Simulation summary

r²SCANh predicts that Te3Se3 (R3) has a volume of the unit cell (hexagonal axes) of 601.7 Å³, a number of atoms in the cell of 18 and a volume per atom of 33.43 Å³.

EAM (force field) gives AlMo2 (I4/mmm) (remark: doubtful: it relaxed to a cell whose proportions differ from the given one's by over 8%) a volume of the unit cell of 97.03 Å³, a number of formula units Z of 2 and a volume per atom of 16.17 Å³.

r²SCAN gives chalcopyrite CuBSe2 (I-42d) a volume of the unit cell of 270.2 Å³ and a number of formula units Z of 4.

HSE gives Cd5Se3Te2 (Imm2) a volume of the unit cell of 628.0 Å³, a number of formula units Z of 2 and a volume per atom of 31.40 Å³.

r²SCAN+rVV10 predicts that chalcopyrite MgSiAs2 has a volume of the unit cell of 370.2 Å³, a number of atoms in the cell of 16 and a volume per atom of 23.14 Å³.

PET-MAD-S 1.6 (machine-learned potential) predicts that LaB4 (P4/mbm) has a volume of the unit cell (Z = 4) of 224.8 Å³.

r²SCAN gives Ni8FeHo7Sb8 (F-43m) a volume of the unit cell (Z = 4) of 1952 Å³ and a volume per atom of 20.33 Å³.

r²SCAN predicts that Na3PO4 (Fm-3m) has a volume of the unit cell (64 atoms) of 949.8 Å³ and a volume per atom of 14.84 Å³.

r²SCAN gives L10 FePd (P4/mmm) a volume of the unit cell of 27.41 Å³ and a number of atoms in the cell of 2.

GGA-PBEsol predicts that BaLaI5 (C2/c) has a volume of the unit cell (28 atoms) of 1076 Å³.

HSE gives Ni3Sb (Pm-3m) a volume of the unit cell of 49.87 Å³ and a number of atoms in the cell of 4.

PET-OMat-S (machine-learned potential) gives Al3Mg (Fmmm) a volume of the unit cell of 284.5 Å³ and a number of formula units Z of 4.